DFT results

| compound | space group | case | functional | remark | result |
|---|---|---|---|---|---|
| Pt2CuIn | P4/mmm | - | r2SCAN | - | Re(ε) at 633 nm -4.7; imaginary relative permittivity (2nk) at 633 nm 18 |
| WPaPbO6 | P-31c, trigonal | - | r2SCAN shifted to the HSE06 gap | - | calculated excess of the optical onset over the energy gap 0.12 eV; direct absorption onset at α = 10 μm⁻¹ 1.45 eV; direct absorption coefficient at 589 nm 0.37 per μm; limiting efficiency of a 0.5-micrometre-thick solar cell based on the direct absorption spectrum 25.6 % |
| WScN3 | R3c, rhombohedral | - | r2SCAN with HSE06 band edges | - | p-type pinning level above the valence band edge 1.59 eV; n-type doping limit below the CBM 0.18 eV |
| crystalline AgMo/a-HfSiO4 interface, with 4.5 O/nm² at the interface | - | - | r2SCAN | a learned potential made the glass | electrode work function (WF) after interface cleavage 4.744 eV; ideal work of separation with unrelaxed surfaces 1.404 J/m^2 |
| Ge3Si13 | P1 | - | r2SCAN | - | max. thickness-shear k² 0.0 %; maximum e_31,f of a clamped film 0.00 C/m²; highest figure of merit for piezoelectric energy harvesting 0 GPa |
| LiSbF6 | R-3, rhombohedral | vacant Li site | r2SCAN with HSE06 band edges | further charges may be stable | full width at half maximum of the emission band at 300 K for electron capture at charge 0 0.89 eV |
| ZnWO4 | P2/c | +2% biaxial strain in the (010) plane | HSE06 | - | longest center-to-vertex distance in the O coordination polyhedron 2.127 Å; strain perpendicular to the (010) plane -1.999 % |
| Ga2GeO5 | Cmcm, orthorhombic | - | r2SCAN shifted to the HSE06 gap | - | refractive index n_a at 589 nm 1.86; index of refraction along b at a wavelength of 589 nm 1.87; n_c(589 nm) 1.88 |
| TaRb3Te4 | I-43m, cubic | - | r2SCAN+rVV10 | - | Ta–Te nearest-neighbor distance 2.63 Å; Rb–Te nearest-neighbor distance 3.57 Å |
| Y3Ca | Pmm2, orthorhombic | - | r2SCAN | - | ρ 3.652 g/cm^3; mean distance to the closest neighbouring atom 3.610 Å; lattice parameter along the a axis 3.681 Å; b 5.848 Å; lattice constant c 6.479 Å; shortest interatomic distance involving Y 3.593 Å |
| Au2GeBi2 | P-1 | - | r2SCAN | - | V_zz(Ge) 3.59 ×10²¹ V/m²; η of the EFG at Ge 0.92; Ge quadrupolar coupling magnitude 17.0 MHz; frequency of the uppermost Ge NQR line 2.63 MHz |
| wurtzite CdS | P63mc, hexagonal | n-type conduction | r2SCAN + SOC | - | maximum S²σ/τ at 300 K 1.6 ×10¹⁰ W/(m K² s); maximum S²σ/τ at 600 K 4.4 ×10¹⁰ W/(m K² s); maximum S²σ/τ at 900 K 8.0 ×10¹⁰ W/(m K² s) |
| VCeOTe2 | C2/m, monoclinic | - | r2SCAN | - | Ce 5d electron count per atom (filled states) 1.6; cerium 5d band centre (filled states only, Fermi level at zero) -4.19 eV; Ce 4f electron count per atom (filled states) 1.2; cerium 4f band centre (filled states only, Fermi level at zero) -0.65 eV; V 3d electron count per atom (filled states) 3.7; vanadium 3d band centre (filled states only, Fermi level at zero) -1.32 eV |
| CaSiB | P-6m2 | - | r2SCAN | - | N(E_F) 0.31 per eV per atom |
| RuPd2Al3 | P4/mmm | - | r2SCAN | - | DOS within ~0.4 eV of E_F 0.282 states/eV per atom; ω_max(Γ) of the simulation cell 400.8 1/cm |
| Ta2Ti6Ba3O21 | P63/mcm, hexagonal | (10-10) slab | r2SCAN | - | surface energy per unit area 0.75 J/m^2 |
| ordered TiIn0.8Al0.2 | P4/mmm, tetragonal | - | MACE-MPA-0 (machine-learned potential) | without LO-TO splitting | highest optical phonon frequency at Γ 292 1/cm |
| double-layer NiTeSe | - | - | r2SCAN+rVV10 | - | interfacial normal stiffness 125.4 GPa/nm; interlayer shear force constant per unit area 24.8 GPa/nm; vertical separation Δz from the lower layer's top atom to the upper layer's bottom atom 2.582 Å |
| CaPtInGa | Cmc21 | - | r2SCAN | - | N(E_F) including spin-orbit coupling 0.40 per eV per atom |
| Mg2Te3O8 | C2/c | (100) surface, ending in half a plane of O over half a plane of Te, half a plane of O and O, from the bulk band edges | r2SCAN | - | surface ionization potential (IP) 6.11 eV |
| AlYBa2S5 | Cmc21, orthorhombic | - | r2SCAN+rVV10 and r2SCAN | - | band center of the strongest IR absorption 322 1/cm; integrated molar absorption coefficient of the strongest IR band 488 km/mol; summed IR intensity ΣI_IR 3793 km/mol; frequency of the highest polar LO mode 507 1/cm |
| Ni2CaAs2 | P4/nmm, tetragonal | - | r2SCAN | - | Ni–As nearest-neighbor distance 2.35 Å; Ca–As nearest-neighbor distance 3.12 Å |
| RhRuMnGe | F-43m, cubic | - | r2SCAN | - | frequency of the lowest Γ-point optical mode (negative values denote imaginary frequencies) 190.7 1/cm |
| V2CaO4 | P21/m, monoclinic | - | r2SCAN+U | - | V 3d electron count per atom (filled states) 3.2; occupied V 3d band centre relative to the VBM -2.52 eV; O 2p electron count per atom (filled states) 5.1; occupied O 2p band centre relative to the VBM -4.31 eV |